Simulation summary

Crystal; Symmetry; Case; Theory; Remark; Result
palmierite-type strontium phosphate; -; at a temperature of 300 K; r²SCAN; -; "lattice thermal conductivity 1.8 W/(m K); isotopically pure lattice thermal conductivity 1.8 W/(m K); isochoric heat capacity 2.29 MJ/(m³ K)"
Cr₂ScAgO₈; I-4m2; at a temperature of 300 K; r²SCAN; -; "lattice thermal conductivity (a) 1.7 W/(m K); lattice thermal conductivity (b) 1.7 W/(m K); lattice thermal conductivity (c) 1.6 W/(m K)"
AgMg₆La₂; C2/m; -; r²SCAN; -; electrons outside the atoms per formula unit 0.51
chalcopyrite InAuSe₂; -; (100)-oriented surface; r²SCAN; perhaps lowered by a distortion; surface energy 0.13 J/m2
P63/mmc PdTe(0001) on Fm-3m ZrO2(111); -; -; r2SCAN+rVV10; -; "shortest distance across 2.18 Å; interface dipole 0.25 eV"
C₄H₅LiO₂; C2/c; (40-1)-oriented surface, top layer H (out of H₂C), then HC (out of H₂C) and LiH₂C₂O, from the bulk band edges; HSE06; -; surface electron affinity 1.87 eV
Cd₂Cu₂Ba₂S₅; C2/m; H at an interstitial site; r2SCAN with HSE06 band edges; -; emission width at 300 K (electron capture at charge 0) 0.37 eV
MgBaB₂O₅; C2; -; HSE12s; doubtful; hole mass (harmonic mean over directions) 2.827 m_e
Ag2CdGeS4; I-42m; -; r²SCAN; -; highest polar longitudinal frequency 392 cm-1
monolayer HfSe2 on Al(111); -; -; r2SCAN+rVV10; -; "unrelaxed work of separation 0.480 J/m²; spacing 2.96 Å; work function of the contact 4.05 eV"
Mg2Ti4CN; P-3m1; B substituting for C, 1 in 4; r2SCAN+rVV10; -; density of states within about 0.4 eV of the Fermi level 0.662 states/eV per atom
Ni₄Hf₃Sb₄; I-42m; -; r²SCAN; -; "electron Frohlich coupling 0.205; electron polaron binding 6.1 meV; electron polaron mass 0.83 m_e; mean longitudinal polar phonon 30 meV"
Ba(O2)F3; P-1; -; r2SCAN+rVV10; -; "vibrational free energy (50 K) 49 meV/atom; vibrational free energy (100 K) 45 meV/atom; vibrational free energy (200 K) 27 meV/atom; vibrational free energy (298 K) -1 meV/atom; vibrational free energy (600 K) -126 meV/atom; vibrational free energy (1000 K) -349 meV/atom"
In₉Au₂La₃; Immm; -; r²SCAN; -; "states at the Fermi level per eV per atom of its element (La 5d) 0.63; states at the Fermi level per eV per atom of its element (La 4f) 0.090; states at the Fermi level per eV per atom of its element (Au 5d) 0.073; states at the Fermi level per eV per atom of its element (In 5s) 0.057; states at the Fermi level per eV per atom of its element (In 5p) 0.18"
Dy2V2O7; Fd-3m; -; r2SCAN+U; -; "shear modulus 99.7 GPa; Young's modulus 259 GPa; Poisson ratio 0.30; density 7.17 g/cm³; hydrostatic bulk modulus 216 GPa; universal anisotropy index 0.10"
La₄SiSbSe₂; P2/m; -; r2SCAN+rVV10; -; "nearest neighbours (La–Si) 3.06 Å; nearest neighbours (La–Se) 3.09 Å; nearest neighbours (La–Sb) 3.16 Å"